DFT results

Formula & Theory & Cell volume [Å³] & Number of atoms in the cell \\
\hline
marcasite-type RuSb$_2$ & PET-MAD-S 1.6 (machine-learned potential) & 129.3 & 6 \\